According to HSE, BaIrPdO6 (P312) (-0.8% biaxial strain in the (0001) plane) has a volume of 14.9 Å³ per atom.
At the r²SCAN level, Mg8Mn (I4/mmm) shows a net magnetization of 0.46 μB per atom.
According to r²SCAN, a neutral Co vacancy in Co8RuS8 (Fm-3m) (Co-rich) has a formation energy without structural relaxation of 0.77 eV and a ΔM_net of 0.4 μ_B.
At the r2SCAN+rVV10 level, non-crystalline IGTO (Sn:In:Ga = 42:31:27) (remark: a learned potential made the glass) shows a ρ of 6.40 g/cm³.
According to r²SCAN, Hf2PtCu (P21/m) has an ε1 at 633 nm of -3.3 and an imaginary relative permittivity (2nk) at 633 nm of 20.
At the MVS level, Sn6S5 (C2/m) (+1.6% uniaxial strain along [001], other dimensions held) shows a DOS near EF (about ±0.4 eV) of 0.263 states/eV per atom.
At the r2SCAN+U level, NbMo2O6 (P42nm) shows a volume of 11.8 Å³ per atom.
According to GLLB-SC, CaMgP2Te3Se3 (P1) has a calculated direct band gap of 2.705 eV.